Simulation summary

[r2SCAN] beta-MgPd3 (Pm-3m): unscreened plasma energy of free electrons = 6.10 eV, plasmonic quality −ε1/ε2 at 633 nm = 0.30, sunlight absorbed by an opaque piece = 32 %, daylight through a 10 nm film = 26 %, mean interband ε2 from 800 to 2500 nm = 31
[r2SCAN] orthorhombic Sc6Zn5Ga (Cmmm): unscreened plasma energy of free electrons = 3.78 eV, least unscreened plasma energy over polarisations = 3.61 eV, lowest plasmon = 13.54 eV, sunlight absorbed by an opaque piece = 48 %, daylight through a 10 nm film = 27 %, width of hyperbolic range = 0.00 eV